{"compound": "Ag4SO4Te", "space_group": "P213, No. 198", "method": "hybrid DFT (HSE06)", "volume of the unit cell (40 atoms) [Å³]": 700.0, "volume per atom [Å³]": 17.50}
{"compound": "NiIr2W", "space_group": "I4/mmm, No. 139", "method": "DFT (r2SCAN)", "conventional cell volume [Å³]": 109.6, "number of atoms in the cell": 8}
{"compound": "AuW", "space_group": "Pm-3m, No. 221", "method": "DFT (PBE)", "volume of the conventional unit cell [Å³]": 33.70, "number of formula units Z": 1}
{"compound": "TaGe2", "space_group": "P6222", "method": "SCAN", "conventional cell volume [Å³]": 142.2, "number of formula units Z": 3}
{"compound": "ZnMg11La", "space_group": "C2/m, No. 12", "method": "DFT (r2SCAN)", "unit cell volume (26 atoms) [Å³]": 601.9}
{"compound": "ZrTaAg8", "space_group": "Cmmm", "method": "DFT (LDA)", "unit cell volume (Z = 2) [Å³]": 330.6}
{"compound": "Cs3AlF6", "space_group": "I4/mmm", "method": "vdW-DF-cx", "unit-cell volume (20 atoms) [Å³]": 393.1}
{"compound": "NaAgClBr", "space_group": "P3m1, No. 156", "method": "DFT (PBEsol)", "conventional cell volume [Å³]": 116.6, "number of atoms in the cell": 4}